Calculated properties

According to r2SCAN, AlPd4La2Si3 (P-4m2) has a magnitude of e²qQ/h at the Al site of 5.79 MHz and a highest NQR transition frequency for Al of 1.74 MHz.

At the r2SCAN level, CaMgIn2 (Pnma) shows a magnitude of e²qQ/h at the Mg site of 2.56 MHz and a highest NQR transition frequency for Mg of 0.765 MHz.

At the r2SCAN level, IrNi2Nb (Cmcm) shows a magnitude of e²qQ/h at the Ni site of 5.24 MHz and a highest NQR transition frequency for Ni of 3.01 MHz.

According to r2SCAN, SrLaPdGe2 (C2/m) has a magnitude of e²qQ/h at the La site of 18.6 MHz, a highest NQR transition frequency for La of 3.61 MHz, a zz component of the Pd electric-field-gradient tensor in its principal axis system of 15.6 ×10²¹ V/m², a quadrupole asymmetry parameter for palladium of 0.07, a magnitude of e²qQ/h at the Pd site of 249 MHz and a highest NQR transition frequency for Pd of 74.5 MHz.

At the r2SCAN level, CoCrH (Pmma) shows a magnitude of e²qQ/h at the Co site of 23.5 MHz, a highest NQR transition frequency for Co of 5.03 MHz, a zz component of the H electric-field-gradient tensor in its principal axis system of -0.20 ×10²¹ V/m², a quadrupole asymmetry parameter for hydrogen of 0.93, a magnitude of e²qQ/h at the H site of 0.014 MHz and a highest NQR transition frequency for H of 0.014 MHz.

At the r²SCAN+U+rVV10 level, (NH4)2CrF5·6H2O (P-3c1) shows a magnitude of e²qQ/h at the Cr site of 2.09 MHz, a highest NQR transition frequency for Cr of 1.05 MHz, a zz component of the O electric-field-gradient tensor in its principal axis system of -11.6 ×10²¹ V/m², a quadrupole asymmetry parameter for oxygen of 0.55, a magnitude of e²qQ/h at the O site of 7.19 MHz and a highest NQR transition frequency for O of 2.05 MHz.

At the r2SCAN level, LaAl2CmO6 (Imm2) shows a magnitude of e²qQ/h at the Al site of 0.363 MHz and a highest NQR transition frequency for Al of 0.105 MHz.

According to r2SCAN, Ru5Sc2GeSi2 (P4/mbm) has a magnitude of e²qQ/h at the Ge site of 36.9 MHz, a highest NQR transition frequency for Ge of 6.16 MHz, a zz component of the Si electric-field-gradient tensor in its principal axis system of -0.53 ×10²¹ V/m² and a quadrupole asymmetry parameter for silicon of 0.62.